Calculated properties

r²SCAN predicts that B3C4Lu4 (space group #12) has a computed band gap of 0.0 eV.
GFN1-xTB (tight binding) predicts that BN (space group #187) (started as WC type) has a density of states within about 0.2 eV of the Fermi level of 0.331 states/eV per atom, a mean Fermi velocity of 4.956 10⁵ m/s and an energy relative to the zinc blende structure of 2487 meV/atom.